{"formula": "ordered Mo0.75W0.25Se3", "sg": "Cm", "xc": "r2SCAN+rVV10", "average distance from the Se site to its first coordination shell [angstrom]": 2.397}